First-principles data

Crystal, Symmetry, System, Theory, Result
La2InGa2, C2/m, -, DFT-r2SCAN, energy above hull 61 meV/atom; cohesive energy 3.88 eV/atom; states at Fermi level 0.37 per eV per atom; unenhanced Sommerfeld coefficient 4.35 mJ/(mol K²); density 6.66 g/cm³
ZrW5Mo6, Immm, -, DFT-r2SCAN, energy above hull 19 meV/atom; cohesive energy 6.63 eV/atom; states at Fermi level 0.42 per eV per atom; unenhanced Sommerfeld coefficient 12.0 mJ/(mol K²); density 13.62 g/cm³; formation energy with spin-orbit coupling -0.012 eV/atom
VTiCN, R3m, pressure: 5 GPa, PBEsol+DMFT, electronic heat capacity coefficient γ 4.772 mJ/(mol K²)
Ba2SrMgO, P4/mmm, -, r2SCAN+rVV10, energy above hull 86 meV/atom; cohesive energy 3.37 eV/atom; states at Fermi level 0.45 per eV per atom; unenhanced Sommerfeld coefficient 5.30 mJ/(mol K²); density 4.08 g/cm³